First-principles data

| crystal | space group | case | functional | remark | result |
|---|---|---|---|---|---|
| Ba4Zr3O10 | I4/mmm | - | r²SCAN | - | root mean square atomic displacement (Ba, ∥ c, 298 K) 0.078 Å; Ba RMS displacement ⊥ c at 298 K 0.089 Å; root mean square atomic displacement (Zr, ∥ c, 298 K) 0.061 Å; Zr RMS displacement ⊥ c at 298 K 0.055 Å; root mean square atomic displacement (O, ∥ c, 298 K) 0.101 Å; O RMS displacement ⊥ c at 298 K 0.107 Å |
| michenerite (PdBiTe) | - | (001) surface, 6.6-Å-thick slab | HSE06 | doubtful: this k-mesh is coarse for a metal | valence band maximum below the vacuum level 4.84 eV |
| Hf$_2$Ti$_2$Fe$_3$Ir | P4mm | 2/2 SL | LDA | doubtful | compression modulus 218 GPa |
| CrCoNi$_2$ | I$\bar{4}$m2 | - | r²SCAN | - | J$_s$ 0.16 T; spin polarisation at the Fermi level 66 % |
| Ag$_3$Bi$_3$SnSe$_8$ | R$\bar{3}$m | - | r2SCAN + spin-orbit coupling | The undoped crystal's own electrons and holes change the coefficient by 10 μV/K or more up to 10¹⁹ per cm³ at 300 K, up to 10²⁰ at 600 K and up to 10²⁰ at 900 K, and the second set's often at heavier doping and lower temperature too. Those values hang on the gap, and on giving electrons and holes the same relaxation time. r2SCAN usually makes a gap too narrow. HSE06 gives these bands a gap of 0.45 eV | a-axis Seebeck coefficient α$_a$ (undoped, T = 300 K) 108 μV/K; a-axis Seebeck coefficient α$_a$ (undoped, T = 600 K) 82 μV/K; a-axis Seebeck coefficient α$_a$ (undoped, T = 900 K) 80 μV/K; c-axis Seebeck coefficient α$_c$ (undoped, T = 300 K) 183 μV/K; c-axis Seebeck coefficient α$_c$ (undoped, T = 600 K) 154 μV/K; c-axis Seebeck coefficient α$_c$ (undoped, T = 900 K) 145 μV/K |
| BiAlTeCl4 | I-4 | - | r2SCAN+rVV10 | - | V$_{zz}$ at the Bi nucleus -20.6 ×10²¹ V/m²; asymmetry parameter η of the Bi EFG tensor 0.55; Bi quadrupolar coupling magnitude 211 MHz; highest nuclear quadrupole resonance frequency of bismuth 34.2 MHz; V$_{zz}$ at the Al nucleus -1.03 ×10²¹ V/m²; asymmetry parameter η of the Al EFG tensor 0.71 |
| Co$_2$Nb$_2$O$_7$ | C2/m | - | r2SCAN+U | - | average volume per atom 13.4 Å³/atom |
| Sr$_2$MgSb$_2$ | Cmc2$_1$ | $\mathrm{Sr_{i}}$ defect, at the chemical potential limit most favorable to the defect | r2SCAN+rVV10 with HSE06 band edges | - | E$_{form}$ (E$_F$ at midgap) 0.73 eV |